## Sm on AlN(0001)
r²SCAN results
γ_int: 0.27 J m⁻²

## Zr5Cu4Zn in P4/mmm
r²SCAN results
remark: metallic, and in good metals electrons carry most of the heat
K/μ: 3.14
longitudinal sound velocity: 4.83 km s⁻¹
transverse wave speed c_T: 2.28 km s⁻¹
v_m: 2.57 km s⁻¹
Debye temperature (Θ_D): 294 K
κ_ph,min: 0.77 W/m-K

## CoYC2 in Amm2, #38
r²SCAN results
wavelength of the dip in reflectivity: 570 nm
R_min at the reflectivity dip: 33 %

## thulium formate (Tm(HCO2)3) in R3m, #160
r²SCAN results
band center of the strongest IR absorption: 1602 cm-1
integrated molar absorption coefficient of the strongest IR band: 3750 km/mol
summed IR intensity ΣI_IR: 6972 km/mol
frequency of the highest polar LO mode: 3081 cm-1

## Ge3S4Te2 in P-3m1, #164
TPSS results
remark: doubtful: it includes the strain energy of another functional's geometry
formation energy from the elements: -0.10 eV/atom

## MgCdO2 in I-42d
r²SCAN results
remark: signs depend on the cell's orientation
second-harmonic generation coefficient d14: -6.67 pm/V

## BiSn2Ca2 in P4/mbm, #127
r²SCAN+rVV10 results
Ca 3d contribution to N(E_F) in states per eV per Ca atom: 0.16
Sn 5s contribution to N(E_F) in states per eV per Sn atom: 0.019
Sn 5p contribution to N(E_F) in states per eV per Sn atom: 0.26
Bi 6s contribution to N(E_F) in states per eV per Bi atom: 0.035
Bi 6p contribution to N(E_F) in states per eV per Bi atom: 0.20

## NpLi2Cs2Te4 in C2/m, #12
r²SCAN+rVV10 results
total magnetic moment per atom: 0.00 μB/atom